Simulation summary

* SrYAgSeS2 (Cmcm): DFT (r2SCAN) (remark: elastically unstable) ρ 4.85 g cm⁻³
* YSc2In (Immm): DFT (r2SCAN) product of resistivity and electron mean free path along the least favourable axis 25.1 ×10⁻¹⁶ Ω m²
* La2Pt3Zn (Fmmm): DFT (r2SCAN) lanthanum 5d occupation number per atom 2.1, E_F-referenced center of mass of the occupied La 5d partial DOS -3.00 eV, lanthanum 4f occupation number per atom 0.2, E_F-referenced center of mass of the occupied La 4f partial DOS -2.37 eV, platinum 5d occupation number per atom 9.1, E_F-referenced center of mass of the occupied Pt 5d partial DOS -3.20 eV
* Ti4BN2 (Cmcm), neutral V_B, 42-atom simulation cell: DFT (r2SCAN) average outward breathing displacement of the defect's nearest neighbours -0.011 Å, maximum displacement of a host atom from its unrelaxed position 0.132 Å
* YMg2Ni9 (R-3m): r2SCAN + spin-orbit coupling MAE/V -0.12 MJ/m³, magnetocrystalline anisotropy energy -0.013 meV per magnetic atom, spin-only saturation magnetization μ₀M_s 0.23 T
* MgZn6V12O24 (P1): hybrid DFT (HSE06) largest magnitude of the magnetisation integrated over one V-centred atomic sphere 2.06 μ_B
* La5Sb2Te (P4/mmm): DFT (r2SCAN) formation enthalpy -1.25 eV/atom
* La3Pt3Zn (Cmcm): DFT (r2SCAN) DOS(E_F) (with SOC) 0.67 per eV per atom, atomisation energy per atom including spin-orbit effects 5.13 eV/atom
* Ba2SrRuO6 (I4/m), -1.5% (001) biaxial strain: DFT (PBEsol) (remark: not the ground state) DOS within ~0.2 eV of E_F 0.507 states/eV per atom, spin polarization around the Fermi energy 89.70 %, maximum atom-resolved spin moment 1.040 μ_B, E(ε) − E(0) 3.967 meV/atom, mean in-plane normal stress in the tension-positive convention -2.981 GPa
* Li3W(PO4)2 (C2/m): hybrid DFT (HSE06) computed band gap E_g 3.64 eV
* LiNi2P2 (I4/mmm): DFT (r2SCAN) phonon free energy at 50 K 46 meV/atom, phonon free energy at 100 K 44 meV/atom, phonon free energy at 200 K 33 meV/atom, phonon free energy at 298 K 12 meV/atom, phonon free energy at 600 K -92 meV/atom, phonon free energy at 1000 K -289 meV/atom
* SrCaMgTe3 (C2/c): DFT-LDA average volume per atom 30.1 Å³/atom
* Ag2ZnSiTe4 (I-4): r2SCAN+rVV10 and r2SCAN position of the strongest Raman peak 151 1/cm, strongest Raman peak area as % of total spectral area 46, absolute Raman efficiency of the dominant peak 9400 ×10⁻⁹ per cm per sr, Raman scattering efficiency integrated over the whole spectrum 21000 ×10⁻⁹ per cm per sr, orientationally averaged clamped-ion permittivity 9.25
* InGaZnO4 (IGZO) (P2/m), V_Ga, alloy with ordered site occupancy: hybrid DFT (HSE06) (remark: v_Ga can rearrange into a lower defect) net magnetic moment of the defect with charge -3 0 μ_B
* CsNbN2 (Fd-3m), negative charge carriers (e⁻): r2SCAN + spin-orbit coupling peak relaxation-time-normalized power factor at room temperature 5.2 ×10¹⁰ W/(m K² s), peak relaxation-time-normalized power factor at 600 K 20 ×10¹⁰ W/(m K² s), peak relaxation-time-normalized power factor at 900 K 45 ×10¹⁰ W/(m K² s)
* In3AlSb4 (P-43m), Sb_In: r2SCAN+rVV10 with HSE06 band edges (remark: further charges may be stable) emission FWHM at room temperature for electron capture in charge state +2 0.18 eV